{"compound": "InNiSb", "space_group": "F-43m", "method": "LDA", "volume of the unit cell [Å³]": 229.8, "number of atoms in the cell": 12}
{"compound": "RbNa2H3", "space_group": "Immm", "method": "GGA-PBEsol", "volume of the unit cell (12 atoms) [Å³]": 215.9}
{"compound": "Pb2TiSnO6", "space_group": "P4/mmm", "method": "r²SCAN", "volume of the unit cell [Å³]": 129.1, "number of atoms in the cell": 10, "volume per atom [Å³]": 12.91}
{"compound": "α-Mg3Bi2", "space_group": "P-3m1", "method": "GGA-PBE", "volume of the unit cell (5 atoms) [Å³]": 145.5, "volume per atom [Å³]": 29.11}
{"compound": "La2PtAlGe2", "space_group": "Imm2", "method": "GGA-PBE", "volume of the unit cell (12 atoms) [Å³]": 283.3}
{"compound": "K2SCl6", "space_group": "Fm-3m", "method": "r²SCAN", "volume of the unit cell [Å³]": 927.7, "number of atoms in the cell": 36, "volume per atom [Å³]": 25.77}
{"compound": "CoFe", "space_group": "Amm2", "method": "MEAM (force field)", "volume of the unit cell (12 atoms) [Å³]": 137.4}
{"compound": "Au4MoO4", "space_group": "P2/c", "method": "r²SCAN", "volume of the unit cell [Å³]": 1058, "number of formula units Z": 8}
{"compound": "PtBiSb", "space_group": "R3", "method": "GGA-PBE", "volume of the unit cell (hexagonal axes) [Å³]": 917.6, "number of formula units Z": 12}
{"compound": "Ba2RuZnO6", "space_group": "Fm-3m", "method": "r²SCAN", "remark": "not the ground state", "volume of the unit cell [Å³]": 525.1, "number of formula units Z": 4}
{"compound": "ordered Sc0.5Al0.5N", "space_group": "Pmn21", "method": "GGA-PBE", "volume of the unit cell [Å³]": 97.81, "number of atoms in the cell": 8}
{"compound": "Zn4SSeTe2", "space_group": "P3m1", "method": "GGA-PBEsol", "volume of the unit cell [Å³]": 194.1, "number of formula units Z": 1}
{"compound": "TiNiSi3", "space_group": "Cmmm", "method": "r2SCAN+rVV10", "volume of the unit cell [Å³]": 281.1, "number of formula units Z": 4}
{"compound": "Ag5Pb2O6", "space_group": "P-31m", "method": "r²SCAN", "volume of the unit cell [Å³]": 198.1, "number of atoms in the cell": 13}
{"compound": "Fe2MnGa", "space_group": "I4/mmm", "method": "r²SCAN", "volume of the unit cell (Z = 2) [Å³]": 102.0}
{"compound": "Cd4HgSe5", "space_group": "I-4m2", "method": "CHGNet 0.3.0 (machine-learned potential)", "volume of the unit cell [Å³]": 602.0, "number of formula units Z": 2}
{"compound": "PtAl5", "space_group": "P-3m1", "method": "MS0", "volume of the unit cell (Z = 1) [Å³]": 95.01}
{"compound": "MnIr2Ge", "space_group": "Fm-3m", "method": "PET-OMat-S (machine-learned potential)", "volume of the unit cell [Å³]": 229.6, "number of formula units Z": 4, "volume per atom [Å³]": 14.35}
{"compound": "NaCl-type LaS", "method": "LDA", "volume of the unit cell [Å³]": 193.8, "number of formula units Z": 4}
{"compound": "ordered Sc2Ga2.5Al0.5", "space_group": "P4/m", "method": "r²SCAN", "volume of the unit cell (10 atoms) [Å³]": 185.2, "volume per atom [Å³]": 18.52}
{"compound": "BiN9", "space_group": "R-3", "method": "r2SCAN+D3(BJ)", "volume of the unit cell (hexagonal axes) [Å³]": 819.7, "number of formula units Z": 6}
{"compound": "IrPd2", "space_group": "I4/mmm", "method": "r²SCAN", "volume of the unit cell [Å³]": 88.20, "number of atoms in the cell": 6}
{"compound": "karrooite (MgTi2O5)", "space_group": "Cmcm", "method": "r2SCAN+D3(BJ)-ATM", "volume of the unit cell (32 atoms) [Å³]": 360.7}
{"compound": "SrAlSiN3", "space_group": "Cc", "method": "r2SCAN+rVV10", "volume of the unit cell (24 atoms) [Å³]": 291.6, "volume per atom [Å³]": 12.15}
{"compound": "Cd3PCl3", "space_group": "P-3m1", "method": "r2SCAN+rVV10", "volume of the unit cell (14 atoms) [Å³]": 358.3}
{"compound": "MgCdSn2Se4", "space_group": "Cmmm", "method": "MACE-MPA-0 (machine-learned potential)", "volume of the unit cell [Å³]": 403.4, "number of formula units Z": 2}
{"compound": "AlB3N3P", "space_group": "P-6m2", "method": "LDA", "volume of the unit cell (Z = 1) [Å³]": 104.8}
{"compound": "Li4CaCu3F12", "space_group": "Im-3", "method": "r2SCAN+U", "volume of the unit cell (40 atoms) [Å³]": 392.8}
{"compound": "Ca8CoMn8Si7O32", "space_group": "Cm", "method": "r2SCAN+U", "volume of the unit cell (Z = 2) [Å³]": 1429, "volume per atom [Å³]": 12.76}
{"compound": "simple cubic Sn", "method": "rSCAN", "volume of the unit cell (1 atom) [Å³]": 28.60}
{"compound": "ZrCr2N3", "space_group": "P-3m1", "method": "GGA-PBEsol", "volume of the unit cell [Å³]": 57.72, "number of atoms in the cell": 6, "volume per atom [Å³]": 9.621}
{"compound": "SiC", "space_group": "P63/mmc", "method": "GGA-PBE", "volume of the unit cell (4 atoms) [Å³]": 34.13, "volume per atom [Å³]": 8.533}